Computed values

crystal  space group  functional  result
NaHF2  R-3m  PBE+D3(BJ)  unit cell volume (hexagonal axes, Z = 3) 147.9 Å³
Ga3InP2Sb2  Fmm2  PET-MAD-S 1.6 (machine-learned potential)  unit cell volume 821.5 Å³; number of formula units Z 4
BiSbO4  P2/c  DFT (r2SCAN)  unit cell volume (12 atoms) 163.0 Å³; volume per atom 13.58 Å³
IrCu3  C2/m  DFT-PBEsol  unit cell volume 97.71 Å³; number of formula units Z 2
Mn-Fe-Ga compound MnFe3Ga  P21/m  DFT (r2SCAN)  unit cell volume (Z = 2) 126.2 Å³
Ir-Cu-Zn-Ga compound IrCuZnGa  I-4m2  DFT-PBEsol  unit cell volume 105.1 Å³; number of formula units Z 2; volume per atom 13.14 Å³
otavite (CdCO3)  R-3c  SCAN  unit cell volume (hexagonal axes) 342.3 Å³; number of formula units Z 6
Ti-Cd compound Ti2Cd  I4/mmm  DFT-PBE  unit cell volume 110.7 Å³; number of atoms in the cell 6
Br2Ca2MgO2  I4/mmm  r2SCAN+rVV10  unit cell volume 256.5 Å³; number of formula units Z 2
Cs2Rb2BeAs2  R-3m  BEEF-vdW  unit cell volume (hexagonal axes) 912.6 Å³; number of formula units Z 3
LaNiAl3  I4mm  PET-OMat-S (machine-learned potential)  unit cell volume (10 atoms) 193.3 Å³
Y2GaVO7 (yttrium gallium vanadium oxide)  Cm  DFT-PBEsol  unit cell volume (Z = 2) 313.9 Å³; volume per atom 14.27 Å³